Simulation summary

Q: What does DFT-PBEsol give for the hafnium zirconium sulfide Hf₃ZrS₈ (P-42m, no. 111)?
A: The unit cell volume is 237.6 Å³ and the number of atoms in the cell is 12.

Q: What does r2SCAN+rVV10 give for NaUSb2S6 (R3)?
A: The unit cell volume (hexagonal axes, 30 atoms) is 783.3 Å³.

Q: What does vdW-DF give for NbTe₂H (R3m, no. 160)?
A: The unit cell volume (hexagonal axes, 12 atoms) is 275.1 Å³.

Task: estimate the DFT-r2SCAN result for BaCa₂MgSi₂O₈ (P-3, no. 147).
Answer: unit cell volume (Z = 1) 173.3 Å³

Q: What does DFT-r2SCAN give for the rubidium silver carbide RbAgC₂ (P4₂/mmc, no. 131)?
A: The conventional cell volume is 215.4 Å³ and the number of atoms in the cell is 8.

Task: estimate the SOGGA result for intermetallic Ti₅Sn₃ (P6₃/mcm, no. 193).
Answer: cell volume 294.1 Å³ and number of atoms in the cell 16

Q: What does rVV10 give for Ge₂S₃ (R-3, no. 148)?
A: The unit cell volume (hexagonal axes) is 652.9 Å³ and the number of atoms in the cell is 30.

Task: estimate the DFT-r2SCAN result for ScAg2Sn (P3m1).
Answer: volume of the unit cell 1476 Å³ and number of atoms in the cell 72

Q: What does PET-OMat-S (machine-learned potential) give for lead(II) titanate (PbTiO₃) (Amm2, no. 38)?
A: The cell volume V is 130.5 Å³, the number of formula units Z is 2 and the volume per atom is 13.05 Å³.

Q: What does DFT-r2SCAN give for Ti3Ni8Zn5 (Pm-3m)?
A: The unit cell volume (16 atoms) is 193.9 Å³ and the volume per atom is 12.12 Å³.

Q: What does DFT-PBE give for the lithium magnesium telluride Li₂Mg₂Te₃ (Immm, no. 71)?
A: The volume of the unit cell is 411.2 Å³ and the number of atoms in the cell is 14.

Q: What does DFT-r2SCAN give for alpha-stannous selenide (Pnma, no. 62)?
A: The unit cell volume (8 atoms) is 226.5 Å³ and the volume per atom is 28.31 Å³.

Task: estimate the r2SCAN+rVV10 result for Lu₃SeS₂ (P-3m1, no. 164).
Answer: unit-cell volume 119.7 Å³ and number of formula units Z 1

Task: estimate the SCAN+rVV10 result for Co2P2O7 (C2/m).
Answer: unit cell volume 233.5 Å³ and number of formula units Z 2

Task: estimate the r2SCAN+rVV10 result for the potassium mercury tin fluoride K₂Hg₃Sn₂F₁₂ (C2/m, no. 12).
Answer: conventional cell volume 617.1 Å³, number of atoms in the cell 38 and volume per atom 16.24 Å³

Task: estimate the PET-OMAD-S (machine-learned potential) result for LiBSe₂ (P3m1, no. 156).
Answer: unit cell volume (Z = 1) 71.10 Å³

Task: estimate the DFT-PBEsol result for CdZn₅Se₄Te₂ (P31m, no. 157).
Answer: unit cell volume 301.3 Å³ and number of formula units Z 1

Task: estimate the DFT-HSE06 result for SrLa2AlN (P4/mmm).
Answer: unit cell volume (Z = 1) 135.5 Å³

Task: estimate the MACE-MPA-0 (machine-learned potential) result for Eu₄STe₃ (C2/m, no. 12).
Answer: cell volume 516.6 Å³ and number of formula units Z 2

Q: What does DFT-r2SCAN give for LaMnFeCrN₄ (P1, no. 1)?
A: The conventional cell volume is 1012 Å³, the number of formula units Z is 10 and the volume per atom is 12.65 Å³.

Q: What does DFT-HSE06 give for CrPd4 (I4/m) (remark: not the ground state)?
A: The cell volume (Z = 2) is 150.0 Å³ and the volume per atom is 15.00 Å³.

Q: What does DFT-PBE give for lutetium orthoaluminate (LuAlO₃) (I4/mcm, no. 140)?
A: The conventional cell volume (20 atoms) is 199.3 Å³.

Q: What does r2SCAN+rVV10 give for Al6P2As3Sb (Pmm2)?
A: The unit cell volume is 274.5 Å³, the number of atoms in the cell is 12 and the volume per atom is 22.88 Å³.

Q: What does MEAM (force field) give for hcp elemental rhodium?
A: The conventional cell volume is 27.46 Å³, the number of atoms in the cell is 2 and the volume per atom is 13.73 Å³.